Calculated properties

PBEsol+U gives Cs₂NpBr₆ (Fm3̄m) (remark: not the ground state) a unit cell volume (Z = 4) of 1329 Å³.
r2SCAN predicts that Ni₄InSn₃ (Pmmn) has a unit cell volume (Z = 2) of 273.1 Å³ and a volume per atom of 17.07 Å³.
MACE-MPA-0 (machine-learned potential) gives TaPt2Ni (I-4m2) a unit cell volume of 119.2 Å³ and a number of formula units Z of 2.
PET-OMat-S (machine-learned potential) gives V₄CrFe₃ (P4/mmm) a unit cell volume of 95.85 Å³ and a number of atoms in the cell of 8.
r2SCAN gives ScTiSb (I4/mmm) a unit cell volume (Z = 4) of 255.1 Å³ and a volume per atom of 21.26 Å³.
r2SCAN predicts that K2NbO3(OH) (P21) has a unit cell volume of 215.4 Å³, a number of atoms in the cell of 16 and a volume per atom of 13.46 Å³.
AM05 gives rhombohedral antimony a unit cell volume (hexagonal axes) of 180.8 Å³ and a number of atoms in the cell of 6.
r2SCAN gives Cd₄SSe₂Te (P4mm) a unit cell volume of 191.7 Å³ and a number of formula units Z of 1.
PBE predicts that Na₄UO₅ (I4/m) has a unit cell volume of 274.6 Å³ and a number of formula units Z of 2.
PBEsol predicts that Ni₂Sn (P6₃/mmc) has a unit cell volume of 80.71 Å³ and a number of atoms in the cell of 6.
r2SCAN predicts that B2 YbCd has a unit cell volume of 52.44 Å³ and a number of formula units Z of 1.
rVV10 predicts that CoTeI (Pmmn) has a unit cell volume of 162.1 Å³, a number of atoms in the cell of 6 and a volume per atom of 27.01 Å³.
EAM (force field) predicts that Pd3Cu2Ag (P-3m1) has a unit cell volume of 86.84 Å³, a number of atoms in the cell of 6 and a volume per atom of 14.47 Å³.
PET-OMAD-S (machine-learned potential) gives Sc₂W₂C₃ (C2/m) a unit cell volume of 175.7 Å³, a number of atoms in the cell of 14 and a volume per atom of 12.55 Å³.
HSE06 predicts that In2AlGaSe4 (Cm) has a unit cell volume (16 atoms) of 452.3 Å³.
PBEsol gives Al₃PAsSb (P3m1) a unit cell volume (6 atoms) of 144.3 Å³ and a volume per atom of 24.05 Å³.
PET-MAD-S 1.6 (machine-learned potential) predicts that In₃SbAs₂ (I4̄m2) has a unit cell volume (12 atoms) of 365.8 Å³.
SCAN predicts that half-Heusler TiNiSi has a unit cell volume (Z = 4) of 169.0 Å³.
r2SCAN gives Ba24CuSn7O40 (I-4) a unit cell volume of 2712 Å³ and a number of formula units Z of 2.
PBEsol gives strontium digermanide (P6/mmm) a unit cell volume of 74.68 Å³, a number of atoms in the cell of 3 and a volume per atom of 24.89 Å³.
HSE06+D3 predicts that NbV₃O₁₀ (Pm) has a unit cell volume (14 atoms) of 178.0 Å³ and a volume per atom of 12.72 Å³.
MACE-MPA-0 (machine-learned potential) gives zirconium silicate (P2) a unit cell volume of 310.4 Å³, a number of formula units Z of 3 and a volume per atom of 17.24 Å³.
PET-MAD (a learned potential that was trained on r2SCAN), at its own relaxed structure and not DFT's gives Ni3Sn-type lanthanum trialuminide a unit cell volume (Z = 2) of 179.8 Å³.
SevenNet-0 (machine-learned potential) predicts that WCr₂B₃ (Cmcm) has a unit cell volume of 220.0 Å³ and a number of formula units Z of 4.